Simulation summary

cubic SnTe | DFT-PBEsol | unit cell volume (Z = 4): 248.8 Å³
Sb2SeSI2 (space group Pmc21, No. 26) | PET-OMat-S+D3(BJ) (machine-learned potential) | volume of the unit cell (Z = 2): 358.3 Å³
NbTe4 (space group P4/mcc) | PET-OMAD-S (machine-learned potential) | cell volume V: 287.1 Å³ | number of formula units Z: 2
WPt12 (space group Im-3, No. 204) | EAM (force field) | cell volume V: 420.6 Å³ | number of atoms in the cell: 26
Ga5Al3Sb4As4 (space group Amm2) | DFT-HSE06 | volume of the unit cell: 829.8 Å³ | number of formula units Z: 2 | volume per atom: 25.93 Å³
MoNiAl (space group P-6m2, No. 187) | DFT (LDA) | unit-cell volume: 39.12 Å³ | number of formula units Z: 1
PbSnTe2 (space group Pmma, No. 51) | PET-OMat-S (machine-learned potential) | unit-cell volume (Z = 2): 278.1 Å³
Ba2OS (space group R-3m, No. 166) | r2SCAN+rVV10 | unit cell volume (hexagonal axes): 314.3 Å³ | number of atoms in the cell: 12 | volume per atom: 26.19 Å³
Pt6AlSn5 (space group P-62m) | DFT-r2SCAN | unit cell volume: 236.5 Å³ | number of formula units Z: 1
MnCo5Al2 (space group I4/mmm, No. 139) | DFT-r2SCAN | unit-cell volume (16 atoms): 184.3 Å³
Sc2MnPt9 (space group P4/mmm, No. 123) | DFT-r2SCAN | conventional cell volume (12 atoms): 185.9 Å³
InGa6P4Sb3 (space group Cm) | DFT-r2SCAN | cell volume V (Z = 2): 682.0 Å³ | volume per atom: 24.36 Å³
PtCu5 (space group P4/mmm, No. 123) | DFT-r2SCAN | unit cell volume: 72.87 Å³ | number of atoms in the cell: 6
Ga2AlN2Sb (space group P3m1, No. 156) | vdW-DF-cx | unit-cell volume: 95.37 Å³ | number of atoms in the cell: 6
Zr8NiPtGa2 (space group P422) | DFT-r2SCAN | volume of the conventional unit cell: 238.8 Å³ | number of formula units Z: 1
Ga3WN5 (space group R3m, No. 160) | DFT-r2SCAN | unit cell volume (hexagonal axes, 27 atoms): 300.2 Å³